Calculated properties

At the PBEsol level, ordered ZnS0.25Te0.75 (P3m1, #156) shows a volume of the unit cell (8 atoms) of 205.4 Å³.

According to PET-OMAD-S (machine-learned potential), Ti4CdSiC2 (P-6m2) has a volume of the unit cell (Z = 1) of 108.4 Å³ and a volume per atom of 13.55 Å³.

According to PET-OMat-S (machine-learned potential), In5P3S3 (Pmm2) has a volume of the unit cell of 304.1 Å³ and a number of formula units Z of 1.

At the MACE-MPA-0 (machine-learned potential) level, Co2PdSiO4 (Fmm2) shows a volume of the unit cell (Z = 4) of 391.8 Å³.

According to PET-OMat-S (machine-learned potential), intermetallic IrRhAl2 (P3m1, #156) has a volume of the unit cell of 58.90 Å³ and a number of atoms in the cell of 4.

At the r2SCAN+U level, CsCuMo3O10 (Pnma) shows a volume of the unit cell (Z = 4) of 870.6 Å³.

According to r2SCAN+rVV10, mercury sulfide (HgS) (Pm-3n, #223) has a volume of the unit cell of 382.7 Å³ and a number of atoms in the cell of 12.

At the PET-OMAD-S (machine-learned potential) level, ordered Sc0.5In0.5N (R-3m, #166) shows a volume of the unit cell (hexagonal axes, 12 atoms) of 142.1 Å³.

According to AM05, LiOH (Ama2, #40) has a volume of the unit cell of 94.07 Å³ and a number of formula units Z of 4.

According to PBE, zinc cadmium oxide (Zn3CdO4) (P-43m, #215) has a volume of the unit cell of 107.6 Å³ and a number of formula units Z of 1.

According to PBEsol, intermetallic Au3CuSn3 (R-3, #148) has a volume of the unit cell (hexagonal axes) of 899.4 Å³ and a number of atoms in the cell of 42.

At the HSEsol level, LiI (Fm-3m) shows a volume of the unit cell of 208.2 Å³ and a number of atoms in the cell of 8.

At the PET-OMat-S (machine-learned potential) level, GeZr2C2Sn (I-4m2, #119) shows a volume of the unit cell of 236.0 Å³ and a number of formula units Z of 2.

According to PBEsol, tungsten carbide (WC2) (R-3m, #166) has a volume of the unit cell (hexagonal axes) of 75.90 Å³ and a number of atoms in the cell of 9.

According to revPBE, MoSi2-type Au2Al (I4/mmm, #139) has a volume of the unit cell of 102.9 Å³ and a number of atoms in the cell of 6.

At the PBE+U level, Ca2VTaO6 (P21/m) shows a volume of the unit cell of 241.8 Å³ and a number of atoms in the cell of 20.